{"compound": "Al2Ga2InN5", "space_group": "Cm", "method": "DD-PBE0", "theoretical band gap [eV]": 3.05}
{"compound": "Al5V2C5", "space_group": "P63/mmc", "system": "double counting: fixed, bands: r2scan, kelvin: 600", "method": "r²SCAN+DMFT at 600 K with a fixed double counting", "magnetic ions' share of the states at the poorer edge of the gap by DMFT, taken as 0 if there is no gap or a wide band sets it [%]": 0.00}
{"compound": "VCa5O6 (131) surface", "space_group": "C2/m", "system": "top layer VCa5O6, then VCa5O6, from the bulk band edges", "method": "r²SCAN+U", "surface electron affinity [eV]": -0.13}
{"compound": "Ga1.958Dy0.042O3", "space_group": "C2/m", "system": "random alloy", "method": "DFT-r2SCAN", "formation energy [eV per atom]": -2.12}
{"compound": "Ga2Cd3Te6", "space_group": "C2", "method": "r²SCAN+rVV10", "theoretical least direct gap with spin-orbit coupling [eV]": 0.90}
{"compound": "orthorhombic Cu3Sn(100) deposited on cubic FeNi3(110)", "method": "r²SCAN+rVV10", "work of separation [J/m²]": 3.49, "shortest distance across [Å]": 2.42, "contact potential [eV]": 0.291}
{"compound": "Ga2AsN", "space_group": "Cm", "method": "DFT-PBEsol", "highest zone-centre vibration of the computed cell [cm⁻¹]": 586.8, "energy of mixing from GaN and GaAs in the P63mc structure [meV/atom]": 174.6}
{"compound": "SnCaF6", "space_group": "P312", "system": "at p = 4 GPa", "method": "DFT-r2SCAN", "lowest optical phonon at the zone centre (negative if imaginary) [cm⁻¹]": 71.39, "mean electronic relative permittivity": 2.134, "long-wavelength refractive index (mean over directions)": 1.461, "birefringence (extraordinary less ordinary index)": 0.022}
{"compound": "TiNb2Al2", "space_group": "P4/mbm", "method": "DFT-r2SCAN", "shear modulus [GPa]": 103, "Young's modulus [GPa]": 251, "Poisson ratio": 0.22, "density [g/cm³]": 5.62, "hydrostatic bulk modulus [GPa]": 150, "universal anisotropy index": 0.43}
{"compound": "monoclinic HfO2", "system": "[100]–[010] shear strain: +4.5%", "lab value": "unstrained HfO2 (monoclinic, P21/c): static permittivity 17", "method": "DFT-PBEsol", "static dielectric constant": 18.7}
{"compound": "Sc2Ag3Ga2", "space_group": "Cmmm", "method": "DFT-r2SCAN", "mean Bader basin volume (Sc) [Å³]": 12.0, "mean Bader basin volume (Ag) [Å³]": 21.1, "mean Bader basin volume (Ga) [Å³]": 20.1}
{"compound": "Ba4MgIn2", "space_group": "R-3m", "method": "DFT-r2SCAN", "interband ε2 (0.5 eV)": 33, "interband ε2 (0.75 eV)": 21, "interband ε2 (1 eV)": 18, "interband ε2 (1.25 eV)": 23, "interband ε2 (1.5 eV)": 13, "interband ε2 (2 eV)": 16}
{"compound": "Ga12Ba32O (001) surface", "space_group": "P-1", "method": "RPBE", "adsorption energy of whole N2 in RPBE [eV]": -1.01}
{"compound": "Ba4ZrRu3O12", "space_group": "R-3m", "method": "DFT-r2SCAN", "volume [Å³ per atom]": 14.1}
{"compound": "Pd9Fe2V", "space_group": "P4/mmm", "method": "r²SCAN + SOC", "spin magnetisation [T]": 0.71}
{"compound": "Rh9MoV2", "space_group": "R3m", "method": "DFT-r2SCAN", "states at the Fermi level per eV per atom of its element (V 3d)": 0.50, "states at the Fermi level per eV per atom of its element (Mo 4d)": 0.46, "states at the Fermi level per eV per atom of its element (Rh 4d)": 0.58}
{"compound": "Ti2C", "space_group": "P42/mnm", "system": "on the lattice of Zr2C", "method": "DFT-PBEsol", "phonon-limited resistivity at 300 K [μΩ cm]": 63.0}
{"compound": "Rh2TaMg", "space_group": "Fm-3m", "method": "AM05", "density of states within about 0.2 eV of the Fermi level [states/eV per atom]": 0.749, "mean Fermi velocity [10⁵ m/s]": 3.116}
{"compound": "Cd7HgTe8", "space_group": "F-43m", "system": "substitutional In on the Cd site, at (0.0, 0.25, 0.25), Wyckoff 24g, synthesis conditions most conducive to this defect", "method": "r²SCAN+rVV10 with HSE06 band edges", "formation energy with Fermi level in mid gap [eV]": 0.03}
{"compound": "TiMnLi2Se4", "space_group": "P2/m", "method": "DFT-r2SCAN", "mean Bader basin volume (Li) [Å³]": 3.8, "mean Bader basin volume (Mn) [Å³]": 11.7, "mean Bader basin volume (Ti) [Å³]": 10.0, "mean Bader basin volume (Se) [Å³]": 31.2}
{"compound": "SnLaKSe4", "space_group": "P21", "method": "r²SCAN+rVV10", "field gradient Vzz (K) [×10²¹ V/m²]": 0.64, "field gradient's asymmetry (K)": 0.24, "quadrupole coupling size (K) [MHz]": 0.928, "highest NQR line (K) [MHz]": 0.468, "field gradient Vzz (La) [×10²¹ V/m²]": -6.29, "field gradient's asymmetry (La)": 0.26}
{"compound": "Bi4PaLaCa2", "space_group": "P2/m", "method": "DFT-HSE06", "theoretical band gap [eV]": 0.44}
{"compound": "PaP2S6", "space_group": "P42/m", "method": "r²SCAN+rVV10", "effective density of valence states at 300 K [per cm³]": 1.1e+20, "distance to the next valence band of its spin [eV]": 0.02, "distance to the valence top of the other spin [eV]": 1.71}
{"compound": "Au3CaGe2", "space_group": "C2/m", "method": "DFT-r2SCAN", "width of hyperbolic range [eV]": 0.00, "mean interband ε2 from 800 to 2500 nm": 37}
{"compound": "monoclinic NbAlO4", "space_group": "C2/m", "method": "DFT-r2SCAN", "band edge's slope at 300 K (conduction edge at a fixed lattice) [meV/K]": -0.17, "band edge's zero point shift (conduction edge at a fixed lattice) [meV]": -285, "band edge's shift at 300 K (conduction edge at a fixed lattice) [meV]": -309}
{"compound": "thortveitite-type In2Si2O7", "system": "-1% uniaxial strain parallel to [001]", "method": "MACE-MPA-0 (machine-learned potential)", "energy relative to the unstrained cell [meV/atom]": 0.487, "uniaxial stress, positive in tension [GPa]": -1.244}
{"compound": "Al2CaC2", "space_group": "P-3m1", "method": "DFT-r2SCAN", "static dielectric constant": 17.6}
{"compound": "SnAsSe4", "space_group": "C2/m", "method": "r²SCAN+rVV10", "layer spacing in the crystal [Å]": 6.14, "shortest contact between layers [Å]": 3.64}
{"compound": "UTl2RbSe4", "space_group": "P2/m", "method": "r²SCAN+rVV10", "energy above hull [meV/atom]": 66, "cohesive energy [eV/atom]": 3.81, "density [g/cm³]": 6.85, "formation energy with spin-orbit coupling [eV/atom]": -0.994}
{"compound": "RuCeB2", "space_group": "Pnma", "method": "DFT-r2SCAN", "formation energy [eV per atom]": -0.61}
{"compound": "ScFe4Si2", "space_group": "Pnnm", "method": "DFT-r2SCAN", "plasma frequency [eV]": 2.36, "rms Fermi velocity [×10⁵ m/s]": 2.34, "resistivity times mean free path [×10⁻¹⁶ Ω m²]": 22.3, "lowest plasma frequency [eV]": 1.67, "highest plasma frequency [eV]": 2.94, "resistivity times mean free path along best axis [×10⁻¹⁶ Ω m²]": 14.6}
{"compound": "NiTlFrF6", "space_group": "Imma", "method": "DFT-HSE06", "theoretical band gap [eV]": 3.09}